Task: estimate the AM05 result for WMnFeGa in F-43m.
Answer: conventional cell volume 193.4 Å³ and number of atoms in the cell 16

Task: estimate the MACE-MPA-0 (machine-learned potential) result for Ag1 Al1 in #156.
Answer: volume of the conventional unit cell (4 atoms) 67.54 Å³

Task: estimate the DFT (r2SCAN) result for Ga1 Mg1 Pt1 in #62.
Answer: volume of the unit cell 201.5 Å³, number of formula units Z 4 and volume per atom 16.79 Å³

Q: What does DFT (PBE) give for NaTaO3 in R3c?
A: The cell volume V (hexagonal axes, Z = 6) is 362.7 Å³.

Q: What does DFT (r2SCAN) give for Al1 B4 Sb5 in #160?
A: The volume of the unit cell (hexagonal axes) is 603.2 Å³ and the number of atoms in the cell is 30.

Task: estimate the SevenNet-l3i5 (machine-learned potential) result for Ti4AgZn in P4/mmm.
Answer: cell volume 101.1 Å³ and number of atoms in the cell 6

Task: estimate the DFT (r2SCAN) result for Si1 W1 in #187.
Answer: conventional cell volume (Z = 1) 29.66 Å³

Q: What does DFT (PBEsol) give for ZnWO4 in I41/a?
A: The cell volume is 261.0 Å³ and the number of formula units Z is 4.

Q: What does r²SCAN+rVV10 give for Cs1 S3 Se1 in #1?
A: The unit cell volume is 317.6 Å³, the number of atoms in the cell is 10 and the volume per atom is 31.76 Å³.

Task: estimate the vdW-DF3-opt2 result for 2H-TaS2.
Answer: unit-cell volume 113.6 Å³ and number of formula units Z 2

Q: What does MACE-MPA-0 (machine-learned potential) give for S2 Sn1 in #227?
A: The cell volume (48 atoms) is 1144 Å³.

Task: estimate the DFT (r2SCAN) result for WNiIr in P21/m.
Answer: cell volume V 161.9 Å³ and number of formula units Z 4

Q: What does DFT (r2SCAN) give for Al12 O19 Ra1 in #186?
A: The unit cell volume is 605.4 Å³ and the number of formula units Z is 2.

Q: What does PET-OMat-S (machine-learned potential) give for Co4 Cu2 Ni1 Pt1 in #10?
A: The conventional cell volume is 94.75 Å³, the number of formula units Z is 1 and the volume per atom is 11.84 Å³.

Task: estimate the DFT (PBEsol) result for N3 Nb2 Ti1 in #12.
Answer: volume of the conventional unit cell (24 atoms) 242.6 Å³

Task: estimate the r²SCAN+rVV10 result for Bi2 Te1 in #164.
Answer: unit cell volume (Z = 1) 100.1 Å³